PBEsol+D3(BJ) predicts that AlNaTe2 (#164) has an electron effective mass m* of 0.29 m_e.
LDA gives half-Heusler BiCoHf (#216) an electron effective mass m* of 1.41 m_e.
r2SCAN gives TiCr3Na3Se8 (#166) an electron effective mass m* of 0.88 m_e.
r²SCAN+rVV10 predicts that PdK2Cl4 (#123) has an electron effective mass m* of 1.10 m_e.
r²SCAN+rVV10 predicts that Al2GeCl8 (#12) has an electron effective mass m* of 1.50 m_e.
LDA predicts that Zn5S2SeTe2 (R3m) (remark: doubtful: the gap is so narrow that the bands may be inverted) has an electron effective mass m* of 0.10 m_e.
r2SCAN gives Li2GeMoN4 (I-4) an electron effective mass m* of 0.65 m_e.
r²SCAN+U predicts that Sr2Fe(BO3)2 (C2/m) has an electron effective mass m* of 2.50 m_e.
r²SCAN+rVV10 predicts that C6H16O4SSn (#2) has an electron effective mass m* of 0.91 m_e.
r²SCAN+rVV10 predicts that Li4Sr3SnSiN6 (Cm) has an electron effective mass m* of 0.36 m_e.
LDA gives YGe2TaO8 (#119) an electron effective mass m* of 0.45 m_e.
r²SCAN+rVV10 predicts that ErHo2K3Se6 (#12) has an electron effective mass m* of 0.51 m_e.
r2SCAN predicts that Zn2GaO2N (Cmc21) has an electron effective mass m* of 0.20 m_e.
PBEsol+D3(BJ) gives Ba2SiO4 (P21/m) (-3.6% biaxial strain in the (100) plane, other dimensions held) (remark: doubtful) an electron effective mass m* of 0.47 m_e.
r2SCAN gives Na2S2O6 (P-31m) an electron effective mass m* of 0.76 m_e.
OFR2 predicts that HgSnPb3Se5 (#160) has an electron effective mass m* of 0.21 m_e.